Crystal & Symmetry & Case & Functional & Phonon frequency below which 50% of the heat is carried for a grain size of 100 nm [cm-1] & Phonon frequency below which 90% of the heat is carried for a grain size of 100 nm [cm-1] \\
\hline
HfV2F8 & C2/m & at 600 K & r²SCAN+U & 57 & 210 \\
NdBO3 & Pnma & at 300 K & DFT-r2SCAN & 79 & 257 \\